Formula, Symmetry, Case, Theory, Remark, Result
ZnInAsTe, R3m, As vacancy (V_As), r2SCAN+rVV10 with HSE06 band edges, further charges may be stable, "spectral width of the emission at room temperature (e⁻ capture, initial q = 0) 0.25 eV"
Rb2Zn2AsP, P-6m2, substitutional O on the As site (O_As), r2SCAN+rVV10 with HSE06 band edges, further charges may be stable, "spectral width of the emission at room temperature (h⁺ capture, initial q = -1) 0.37 eV"
wurtzite ZnS, P63mc, S on Zn's site, DD-RSH-CAM, -, "spectral width of the emission at room temperature (h⁺ capture, initial q = -1) 0.56 eV"
marcasite-type RuTe2, Pnnm, substitutional F on the Te site (F_Te), r2SCAN with HSE06 band edges, -, "spectral width of the emission at room temperature (e⁻ capture, initial q = 0) 0.26 eV"
rutile GeO2, P42/mnm, S on O's site, DD-RSH-CAM, -, "spectral width of the emission at room temperature (e⁻ capture, initial q = +1) 0.66 eV"
K2Zr(BO3)2, R-3m, substitutional Be on the B site (Be_B), r2SCAN with HSE06 band edges, further charges may be stable, "spectral width of the emission at room temperature (e⁻ capture, initial q = 0) 0.79 eV"
Al2SbAs, P-4m2, As on Al's site, HSE06, -, "spectral width of the emission at room temperature (h⁺ capture, initial q = 0) 0.22 eV"
barium yttrium copper selenide (BaYCuSe3), Cmcm, substitutional Co on the Cu site (Co_Cu), r2SCAN+rVV10 with HSE06 band edges, further charges may be stable, "spectral width of the emission at room temperature (h⁺ capture, initial q = 0) 0.32 eV"
ordered inverse spinel Mg2TiO4, -, "Sm on Mg's site, site 4c at 0.25 0.25 0.38", r2SCAN with HSE06 band edges, further charges may be stable, "spectral width of the emission at room temperature (h⁺ capture, initial q = 0) 0.67 eV"
c-BAs, -, As-on-B antisite (As_B), r2SCAN with HSE06 band edges, further charges may be stable, "spectral width of the emission at room temperature (e⁻ capture, initial q = +2) 0.19 eV"
copper zirconium sulfide (Cu4Zr7S16), R3m, "substitutional P on the S site (P_S), on the 9b lattice site at 0.17, 0.83, 0.26", r2SCAN with HSE06 band edges, -, "spectral width of the emission at room temperature (h⁺ capture, initial q = -1) 0.27 eV"
strontium phosphide (Sr5P8), C2/m, "substitutional O on the P site (O_P), Wyckoff position 4i (0.29, 0, 0.74)", r2SCAN+rVV10 with HSE06 band edges, -, "spectral width of the emission at room temperature (e⁻ capture, initial q = 0) 0.38 eV"
ordered Hf0.75Zr0.25O2, I-42m, substitutional Al on the Zr site (Al_Zr), r2SCAN with HSE06 band edges, -, "spectral width of the emission at room temperature (e⁻ capture, initial q = 0) 0.84 eV"
titanium platinum tin silicide (Ti2Pt2SnSi), Pm, "Si vacancy (V_Si), at (0.25, 0, 0.24), Wyckoff 1a", r2SCAN with HSE06 band edges, further charges may be stable, "spectral width of the emission at room temperature (e⁻ capture, initial q = 0) 0.18 eV"
Zn2MoO4(TeO3), P21, "substitutional Al on the Zn site (Al_Zn), at (0.02, 0, 0.26), Wyckoff 2a", r2SCAN with HSE06 band edges, -, "spectral width of the emission at room temperature (h⁺ capture, initial q = 0) 0.70 eV"
CeSiO4, I41/amd, Al on Si's site, r2SCAN with HSE06 band edges, -, "spectral width of the emission at room temperature (e⁻ capture, initial q = 0) 0.54 eV"
scandium vanadium oxide (ScVO4), Cmcm, substitutional Co on the Sc site (Co_Sc), r2SCAN with HSE06 band edges, further charges may be stable, "spectral width of the emission at room temperature (e⁻ capture, initial q = +1) 0.55 eV"
2H delafossite AgAlO2, -, O self-interstitial (O_i), r2SCAN with HSE06 band edges, -, "spectral width of the emission at room temperature (e⁻ capture, initial q = +1) 0.40 eV"
O1-NiO2, -, substitutional N on the O site (N_O), r2SCAN+rVV10 with HSE06 band edges, -, "spectral width of the emission at room temperature (h⁺ capture, initial q = -1) 0.26 eV"
Zn2GeSiN4, P21, "substitutional Co on the Zn site (Co_Zn), at (0.08, 0, 0.37), Wyckoff 2a", r2SCAN with HSE06 band edges, -, "spectral width of the emission at room temperature (e⁻ capture, initial q = +1) 0.45 eV"
orthorhombic Sr2Si, -, "substitutional Ni on the Sr site (Ni_Sr), Wyck. 4c, x/a = 0.15, y/b = 0.25, z/c = 0.58", r2SCAN with HSE06 band edges, further charges may be stable, "spectral width of the emission at room temperature (h⁺ capture, initial q = +1) 0.21 eV"
copper magnesium vanadium oxide (CuMgVO4), Cmcm, substitutional Fe on the Mg site (Fe_Mg), r2SCAN with HSE06 band edges, -, "spectral width of the emission at room temperature (e⁻ capture, initial q = +1) 0.39 eV"
TiAs2O7, C2/c, interstitial Ti, r2SCAN with HSE06 band edges, further charges may be stable, "spectral width of the emission at room temperature (h⁺ capture, initial q = +3) 0.65 eV"
bixbyite In2O3, -, "substitutional La on the In site (La_In), Wyckoff position 24d at (0.28, 0, 0.25)", DD-RSH-CAM, -, "spectral width of the emission at room temperature (e⁻ capture, initial q = +1) 0.67 eV"